## GaIn₂BNP₃ (space group P1), -2% biaxial strain in the (010) plane
GW (G0W0@r2SCAN) results
calculated lowest direct band-gap energy E_dir: 0.640 eV

## LiSrTlCl6 (space group P312)
DFT (PBEsol) results
lowest optical phonon frequency at Γ (imaginary shown as negative): 11.68 cm^-1
average ε∞: 3.477
mean long-wavelength refractive index: 1.865